DFT results

Calculations on tetragonal Al2NiIr2MnZr2 (space group P-4m2) with PBEsol+DMFT yield an electronic heat capacity coefficient γ of 16.720 mJ/(mol K²).
Calculations on tetragonal AlRh2Ta (space group I4/mmm) with PBEsol+DMFT yield an electronic heat capacity coefficient γ of 3.828 mJ/(mol K²).
With PBEsol+DMFT, we obtain for tetragonal Ru4W (space group I4/m) an electronic heat capacity coefficient γ of 14.605 mJ/(mol K²).
Calculations on hexagonal InWTiC (space group P-6m2) with PBEsol+DMFT yield an electronic heat capacity coefficient γ of 5.216 mJ/(mol K²).
With PBEsol+DMFT, we obtain for orthorhombic Ir3Co3Cr2 (space group Fmmm) (+0.75% uniaxial strain along [100]) an electronic heat capacity coefficient γ of 44.552 mJ/(mol K²).
With PBEsol+DMFT, we obtain for the (010) monoclinic NiLaO3 surface (space group C2/c) (10.9 Å film) an electronic heat capacity coefficient γ of 13.005 mJ/(mol K²).
With PBEsol+DMFT, we obtain for tetragonal Fe2CrCSn (space group P4/mmm) (-1% biaxial strain in the (001) plane) an electronic heat capacity coefficient γ of 65.35 mJ/(mol K²).
With PBEsol+DMFT, we obtain for rhombohedral NiPt3Co3 (space group R3m) an electronic heat capacity coefficient γ of 109.69 mJ/(mol K²).
Calculations on tetragonal RhFeSrAs2 (space group I-4m2) with PBEsol+DMFT yield an electronic heat capacity coefficient γ of 8.670 mJ/(mol K²).
Calculations on tetragonal Ru4CuCo2Pt (space group P4mm) with PBEsol+DMFT yield an electronic heat capacity coefficient γ of 47.464 mJ/(mol K²).
With PBEsol+DMFT, we obtain for tetragonal TaTiGe (space group I4/mmm) an electronic heat capacity coefficient γ of 4.248 mJ/(mol K²).
With PBEsol+DMFT, we obtain for NiCuPt (space group Imma) (at 4.5 GPa) an electronic heat capacity coefficient γ of 26.361 mJ/(mol K²).
Calculations on orthorhombic PtPdCo (space group Imm2) (on the lattice of CoPdNi) with PBEsol+DMFT yield an electronic heat capacity coefficient γ of 33.21 mJ/(mol K²).
With PBEsol+DMFT, we obtain for hexagonal ZrNbCGe (space group P-6m2) an electronic heat capacity coefficient γ of 5.804 mJ/(mol K²).
With PBEsol+DMFT, we obtain for cubic CoFeVGe (space group F-43m) an electronic heat capacity coefficient γ of 47.56 mJ/(mol K²).
With PBEsol+DMFT, we obtain for tetragonal InAlGa4Ni6 (space group I4/mmm) an electronic heat capacity coefficient γ of 11.68 mJ/(mol K²).
Calculations on rhombohedral GaCo3Mg2 (space group R-3m) (-1% biaxial strain in the (0001) plane) with PBEsol+DMFT yield an electronic heat capacity coefficient γ of 94.38 mJ/(mol K²).
Calculations on CoRu3Sn8 (space group P422) with PBEsol+DMFT yield an electronic heat capacity coefficient γ of 18.90 mJ/(mol K²).
Calculations on orthorhombic CoIr2Fe (space group Pmmn) with PBEsol+DMFT yield an electronic heat capacity coefficient γ of 34.404 mJ/(mol K²).
Calculations on Rh2ZnIn (space group P4/mmm) with PBEsol+DMFT yield an electronic heat capacity coefficient γ of 3.660 mJ/(mol K²).
Calculations on tetragonal CuPd2Pt (space group P4/mmm) with PBEsol+DMFT yield an electronic heat capacity coefficient γ of 9.292 mJ/(mol K²).
Calculations on triclinic Cu2AgAlNi12 (space group P-1) (+3% biaxial strain in the (010) plane) with PBEsol+DMFT yield an electronic heat capacity coefficient γ of 176.6 mJ/(mol K²).
With PBEsol+DMFT, we obtain for orthorhombic Al5Fe3 (space group Cmmm) an electronic heat capacity coefficient γ of 24.248 mJ/(mol K²).
Calculations on D022 Pd3V (space group I4/mmm) with PBEsol+DMFT yield an electronic heat capacity coefficient γ of 15.892 mJ/(mol K²).